DFT results

With r²SCAN+rVV10, we obtain for K3Sc2PaTe6 [C2/m] a DOS(EF) of 0.55 per eV per atom. Calculations on Na2InPuTe4 [P2/m] with r²SCAN+rVV10 yield a DOS(EF) of 0.12 per eV per atom. Calculations on Ba2Pd2Bi [C2/c] with r²SCAN+rVV10 yield a DOS(EF) of 0.58 per eV per atom. Calculations on SrPd3P [P4/nmm] with r2SCAN meta-GGA yield a DOS(EF) of 0.46 per eV per atom. Calculations on SrMg6Si2 [P4/mmm] with r2SCAN meta-GGA yield a DOS(EF) of 0.31 per eV per atom. Calculations on V5Mo4Ni [P4/mmm] with r2SCAN meta-GGA yield a DOS(EF) of 0.73 per eV per atom. Calculations on MnCu2Al3 [P4/mmm] with r2SCAN meta-GGA yield a DOS(EF) of 0.25 per eV per atom. Calculations on CrMnB4 [Immm] with r2SCAN meta-GGA yield a DOS(EF) of 0.27 per eV per atom. With r2SCAN meta-GGA, we obtain for MgMnPt4Ga2 [C2/m] a DOS(EF) of 0.29 per eV per atom. Calculations on HfCuB [Cmcm] with r2SCAN meta-GGA yield a DOS(EF) of 0.23 per eV per atom. With r2SCAN meta-GGA, we obtain for Pd5Zn6 [Immm] a DOS(EF) of 0.31 per eV per atom. With r2SCAN meta-GGA, we obtain for La2YSnO [P4/mmm] a DOS(EF) of 0.75 per eV per atom. Calculations on LaMgAl [P-62m] with r2SCAN meta-GGA yield a DOS(EF) of 0.25 per eV per atom. Calculations on EuCu2Ga3 [P6/mmm] with r2SCAN meta-GGA yield a DOS(EF) of 0.39 per eV per atom. Calculations on Y2AsSe [I41/amd] with r2SCAN meta-GGA yield a DOS(EF) of 0.33 per eV per atom. With r2SCAN meta-GGA, we obtain for LiScPdAl [F-43m] a DOS(EF) of 0.74 per eV per atom.